Calculated properties

MgAu6Sn (space group P4/mmm) was studied in DFT-r2SCAN, where its interband contribution to ε2 at 3 eV equals 7.5 and its interband contribution to ε2 at 5 eV equals 5.1.